First-principles data

1. Ni₂AgZn (P4/mmm): MACE-MPA-0 (machine-learned potential) (remark: doubtful: it relaxed to a cell whose proportions differ from the given one's by over 8%) shear modulus (Hill average) 47.78 GPa, Young's modulus (Hill average) 127.6 GPa, elastic constant C11 193.8 GPa, elastic constant C12 72.58 GPa, elastic constant C13 120.4 GPa, elastic constant C33 148.8 GPa
2. C₁₂H₁₄MgN₄O₁₀ (P1̄): r²SCAN+rVV10 shifted to the HSE06 gap refractive index at long wavelengths 1.68, electronic permittivity 2.83, refractive index at 589 nm 1.71, birefringence at long wavelengths 0.354, birefringence at 589 nm 0.392, Abbe number 30
3. Sr₃Ga₄ (Immm): r²SCAN, from the optical spectrum plasma energy of the free electrons 2.74 eV
4. Tl₃PmAc₂Se₆ (C2/m): r²SCAN+rVV10 shifted to the HSE06 gap refractive index at 589 nm (along a) 2.89, refractive index at 589 nm (along b) 2.89, refractive index at 589 nm (perpendicular to the ab plane) 2.91
5. R-3m Bi2Te2Se(0001) on R-3m Sb2Te3(0001): r²SCAN+rVV10 work of separation 0.32 J/m², shortest distance across 3.92 Å
6. K₂Zn(SeO₃)₂ (R3̄m): r²SCAN shifted to the HSE06 gap refractive index at long wavelengths 1.79, electronic permittivity 3.20, refractive index at 589 nm 1.82, birefringence at long wavelengths 0.160, birefringence at 589 nm 0.174, Abbe number 42
7. Ag₂Co₃(P₂O₇)₂ (P1̄): r²SCAN+U mean Bader charge (Ag) 0.73 e, mean Bader charge (Co) 1.51 e, mean Bader charge (P) 3.88 e, mean Bader charge (O) -1.53 e
8. monolayer PtSe2 on PtTe: r²SCAN+rVV10 with HSE06 band edges (remark: this method failed a lab check: a barrier's change between two contacts, against spectra) electron barrier 0.885 eV, hole barrier 0.856 eV
9. Hf2ZrTiO8 (P-42m): PBEsol (remark: without LO-TO splitting) highest zone-center phonon 730 cm⁻¹
10. Pu₂Zn₁₇ (R3̄m): r2SCAN states at the Fermi level 0.39 per eV per atom
11. CsRbTcO₄ (P2₁/m): r2SCAN mean Bader charge (Cs) 0.90 e, mean Bader charge (Rb) 0.87 e, mean Bader charge (Tc) 2.32 e, mean Bader charge (O) -1.02 e
12. La₂Cu₄ZnAl₃ (P4̄m2): r2SCAN states at the Fermi level 0.72 per eV per atom
13. BaH₆F₈ (P6̄2c): r2SCAN volume 10.9 Å³ per atom
14. Zr2TaCu6 (P6/mmm): r2SCAN permittivity at 633 nm (ε1) -1.2, permittivity at 633 nm (ε2) 40
15. zircon-type scandium orthoarsenate (I4₁/amd): DD-r²SCANH with spin-orbit coupling excess of the least direct gap over the band gap by DD-r2SCANH 0.00 eV
16. chromium mononitride (CrN) (Immm), (0 1 1) facet, terminated by half a layer of N, with Cr beneath, from the bulk band edges: r2SCAN surface electron affinity 5.71 eV
17. BaSrMgSi₂O₇ (P2₁), La incorporated on the Ba sublattice (La_{Ba}): r²SCAN with HSE06 band edges (remark: further charges may be stable) unpaired electrons (charge +1) 0.00, unpaired electrons (charge 0) 1
18. AgCuAl₂Te₄ (I4̄2m), F incorporated on the Te sublattice (F_{Te}): r²SCAN+rVV10 with HSE06 band edges emission width at 300 K (hole capture at charge 0) 0.30 eV
19. Ca₂Ni₃Sn₂ (Pmma): r2SCAN absorption of a small sphere in water (400 to 700 nm) 28 μm²/μm³, absorption of a small sphere in water (700 to 1350 nm) 5.9 μm²/μm³
20. PdHgIn₄ (Fd3̄m): r2SCAN density of states within about 0.4 eV of the Fermi level 0.344 states/eV per atom, energy relative to the P4/mmm order 0.982 meV/atom
21. LiVH₄P₄O₁₄ (P1̄): r²SCAN+U+rVV10 electron density of states mass 22 m_e, effective density of conduction states at 300 K 2.6e+21 per cm³, distance to the next conduction band of its spin 1.23 eV, hole mass within layers 42 m_e, hole density of states mass 20 m_e, effective density of valence states at 300 K 2.2e+21 per cm³
22. rock-salt BaTe (Fm-3m): HSE06 calculated band gap 2.33 eV
23. ordered MgS₀.₈Te₀.₂ (I4̄m2), +1.5% biaxial strain in the (001) plane: HSE06 lattice constant a 4.198 Å, lattice constant c 28.11 Å, density 2.530 g/cm³, mean distance to the nearest neighbour 2.503 Å, shortest distance from Te to its first shell of neighbours 2.738 Å, longest distance from Te to its first shell of neighbours 2.738 Å
24. A-site-ordered spinel CuInCr₄S₈, As incorporated on the S sublattice (As_{S}) (next to 3 Cr and 1 In), 1 in 16: MACE-MPA-0 (machine-learned potential) substitution energy 1.53 eV
25. ZnNbF₆ (P312), at 5 GPa: PBEsol lowest optical phonon at the zone centre (negative if imaginary) 109.8 cm⁻¹
26. NiPtCu₃ (Imm2): rMS-RPBEl density of states within about 0.2 eV of the Fermi level 0.842 states/eV per atom
27. CsTlNiF₆ (Imma): HSE06 sizes of the largest moments within atomic spheres (Ni) 1.74 μB
28. TiV3O9 (C2/m): r²SCAN+U density 3.69 g/cm³, energy above competing phases 46 meV/atom
29. VW₂N₃ (P6̄2c): revTPSS (remark: doubtful: it includes the strain energy of another functional's geometry) formation energy -0.58 eV per atom
30. AgAlSiTe₄ (I4̄), CB electrons: r²SCAN+SOC Seebeck coefficient at 600 K (doping 1e+18 per cm³) -496 μV/K, Seebeck coefficient at 600 K (doping 1e+19 per cm³) -300 μV/K, Seebeck coefficient at 600 K (doping 1e+20 per cm³) -129 μV/K, Seebeck coefficient at 600 K (doping 1e+21 per cm³) -58 μV/K
31. Y(SH)S (P21/m): r²SCAN shifted to the HSE06 gap refractive index at 589 nm (nearly perpendicular to the ab plane) 2.34, refractive index at 589 nm (along b) 2.38, refractive index at 589 nm (at 3° from a) 2.45
32. In5GaP2As4 (P3m1), Si substituting for Ga, 1 in 4: PBEsol calculated gap between filled and empty levels 0.000 eV